Calculations on TcNiLi<sub>2</sub>O<sub>4</sub> (#10) (element: Tc) with PBEsol+U+V yield a mean linear-response U of 4.33 eV, a metal–ligand Hubbard ⟨V⟩ (LR) of 0.85 eV and a fraction of d character at the top of the valence band in PBEsol+U+V of 23 %.